Computed values

crystal, space group, system, theory, remark, result
WOF4, I4, F vacancy, r2SCAN+rVV10 with HSE06 band edges, -, (0/1+) CTL above the VBM 4.55 eV; (0/1+) CTL below the CBM 1.73 eV
CsTa3O6(SeO3)2, "P-3m1, no. 164", "carbon replacing oxygen (C_O), site 6i at 0.49 0.51 0.82", DD-RSH-CAM, further charges may be stable, (2+/4+) CTL above the VBM 3.58 eV; (2+/4+) CTL below the CBM 2.19 eV; (2−/2+) CTL above the VBM 4.51 eV; (2−/2+) CTL below the CBM 1.27 eV
BaCa2Si3O9, P-1, "P on Si's site, site 2i at 0.23 0.74 0.48", r2SCAN with HSE06 band edges, -, (1−/1+) CTL above the VBM 4.70 eV; (1−/1+) CTL below the CBM 1.81 eV
Ca2ZnN2, "I4/mmm, no. 139", zinc antisite on the nitrogen site (Zn_N), r2SCAN with HSE06 band edges, further charges may be stable, (1+/3+) CTL above the VBM 0.44 eV; (1+/3+) CTL below the CBM 1.21 eV; (0/1+) CTL above the VBM 1.19 eV; (0/1+) CTL below the CBM 0.46 eV
Tc3Se4I, "P2_1/c, no. 14", "vacant technetium site (Va_Tc), site 4e at 0.04 0.06 0.66", hybrid DFT (HSE06), further charges may be stable, (0/1+) CTL above the VBM 0.14 eV; (0/1+) CTL below the CBM 1.31 eV; (1−/0) CTL above the VBM 0.74 eV; (1−/0) CTL below the CBM 0.70 eV; (2−/1−) CTL above the VBM 1.26 eV; (2−/1−) CTL below the CBM 0.19 eV
4H-carborundum, -, boron–boron defect pair (B_C–B_C), hybrid DFT (HSE06), -, (0/1+) CTL above the VBM 0.03 eV; (0/1+) CTL below the CBM 3.11 eV; (1−/0) CTL above the VBM 1.09 eV; (1−/0) CTL below the CBM 2.05 eV; (2−/1−) CTL above the VBM 1.58 eV; (2−/1−) CTL below the CBM 1.56 eV
Sc4SeS5, C2/m, N on Se's site, r2SCAN with HSE06 band edges, further charges may be stable, (1−/0) CTL above the VBM 0.11 eV; (1−/0) CTL below the CBM 0.88 eV
h-boron nitride, -, arsenic replacing nitrogen (As_N), hybrid DFT (HSE06), further charges may be stable, (0/1+) CTL above the VBM 0.59 eV; (0/1+) CTL below the CBM 4.93 eV; (1−/0) CTL above the VBM 4.99 eV; (1−/0) CTL below the CBM 0.53 eV
hafnium disulphide, "Fd-3m, no. 227", vacant sulfur site (Va_S), hybrid DFT (HSE06), further charges may be stable, (1+/2+) CTL above the VBM 1.42 eV; (1+/2+) CTL below the CBM 0.02 eV; (0/1+) CTL above the VBM 1.43 eV; (0/1+) CTL below the CBM 0.00 eV
Zr3O3N2, "Cmcm, no. 63", "chlorine replacing oxygen (Cl_O), site 8f at 0 0.04 0.12", r2SCAN with HSE06 band edges, -, (0/1+) CTL above the VBM 3.43 eV; (0/1+) CTL below the CBM 0.65 eV; (1−/0) CTL above the VBM 3.68 eV; (1−/0) CTL below the CBM 0.40 eV
Sr2BN2F, "Pnma, no. 62", "boron antisite on the nitrogen site (B_N), site 4c at 0.32 0.25 0.73", hybrid DFT (HSE06), -, (2−/1−) CTL above the VBM 3.01 eV; (2−/1−) CTL below the CBM 0.73 eV
Ba4Ga2O7, "P2_1/c, no. 14", "chlorine replacing oxygen (Cl_O), site 4e at 0.01 0.66 0.18", hybrid DFT (HSE06), -, (1−/1+) CTL above the VBM 4.19 eV; (1−/1+) CTL below the CBM 0.86 eV
hafnium dioxide, "Pca2_1, no. 29", gold interstitial (Au_i), DD-RSH-CAM, further charges may be stable, (3+/4+) CTL above the VBM 1.01 eV; (3+/4+) CTL below the CBM 6.18 eV; (2+/3+) CTL above the VBM 2.25 eV; (2+/3+) CTL below the CBM 4.94 eV; (1+/2+) CTL above the VBM 2.40 eV; (1+/2+) CTL below the CBM 4.78 eV
zinc-blende ZnS, "F-43m, no. 216", lithium replacing zinc (Li_Zn), hybrid DFT (HSE06), further charges may be stable, (1−/1+) CTL above the VBM 0.21 eV; (1−/1+) CTL below the CBM 3.16 eV
Y4Si2O7S3, I41/amd, "S on O's site, site 8e at 0 0.25 0.15", hybrid DFT (HSE06), -, (2−/0) CTL above the VBM 3.42 eV; (2−/0) CTL below the CBM 0.12 eV
zinc metagermanate ilmenite, -, aluminum replacing germanium (Al_Ge), r2SCAN with HSE06 band edges, further charges may be stable, (1−/0) CTL above the VBM 1.02 eV; (1−/0) CTL below the CBM 3.40 eV